CdIn2SnAs4 [I-42m]
functional: HSEsol
unit cell volume: 440.8 Å³
number of atoms in the cell: 16
volume per atom: 27.55 Å³

K₈Fe₃S₈ [C2]
functional: DFT (r2SCAN)
unit cell volume: 1051 Å³
number of atoms in the cell: 38